Computed values

La₂Ru₂Ge [C2/c, No. 15]; DFT-r2SCAN; NN Ru–Ge separation 2.59 angstrom; NN La–Ru separation 2.93 angstrom
Y₃TeSe₂ [P-3m1, No. 164]; r2SCAN+rVV10; NN Y–Se separation 2.85 angstrom; NN Y–Te separation 3.09 angstrom
C₁₄H₂₀N₂O₂ [P2₁/c, No. 14]; r2SCAN+rVV10; NN C–H separation 1.08 angstrom; nearest-neighbour spacing d(C–C) 1.39 angstrom; NN C–N separation 1.41 angstrom; NN C–O separation 1.42 angstrom
IrAgZn₂ [Fm-3m, No. 225]; DFT-r2SCAN; NN Ag–Zn separation 2.65 angstrom; NN Ir–Zn separation 2.65 angstrom
CoO2 [Pnnm]; r2SCAN+U; NN Co–O separation 1.86 angstrom
YPdZnSi₂ [I-4m2, No. 119]; DFT-r2SCAN; nearest-neighbour spacing d(Si–Si) 2.32 angstrom; NN Pd–Si separation 2.47 angstrom; NN Zn–Si separation 2.47 angstrom; NN Y–Si separation 3.08 angstrom
C17H14ClNO2 [P-1]; r2SCAN+rVV10; NN C–H separation 1.08 angstrom; NN C–N separation 1.29 angstrom; nearest-neighbour spacing d(C–C) 1.37 angstrom; NN C–O separation 1.37 angstrom; NN O–N separation 1.40 angstrom; NN C–Cl separation 1.74 angstrom
K₂GeBr₂Cl₂ [I4/mmm, No. 139]; r2SCAN+rVV10; NN Ge–Cl separation 2.56 angstrom; NN Ge–Br separation 2.78 angstrom; NN K–Br separation 3.23 angstrom
ordered LiMg₁.₅Cd₀.₅Au [P-4m2, No. 115]; DFT-r2SCAN; NN Mg–Au separation 2.80 angstrom; NN Li–Cd separation 2.81 angstrom; NN Li–Mg separation 2.81 angstrom
Mn₂Ni₅As₃ [Cmc2₁, No. 36]; DFT-r2SCAN; NN Ni–As separation 2.28 angstrom; NN Mn–As separation 2.54 angstrom; NN Mn–Ni separation 2.57 angstrom
AsSe2 [C2/m]; r2SCAN+rVV10; nearest-neighbour spacing d(Se–Se) 2.37 angstrom; NN As–Se separation 2.38 angstrom
Ti₈MnCu₃ [P4/mmm, No. 123]; DFT-r2SCAN; NN Ti–Cu separation 2.69 angstrom; NN Ti–Mn separation 2.79 angstrom
Ta₄NbRu₃ [P4/mmm, No. 123]; DFT-r2SCAN; NN Ta–Nb separation 2.75 angstrom; NN Ta–Ru separation 2.75 angstrom
Cu₃Mn₃O₈ [R-3m, No. 166]; r2SCAN+U; NN Mn–O separation 1.95 angstrom; NN Cu–O separation 1.97 angstrom
γ-ZrNiH₃; DFT-r2SCAN; NN Ni–H separation 1.63 angstrom; NN Zr–H separation 2.11 angstrom
Pu₃I₃Cl₅ [P-62m, No. 189]; r2SCAN+U; NN Pu–Cl separation 2.82 angstrom; NN Pu–I separation 3.12 angstrom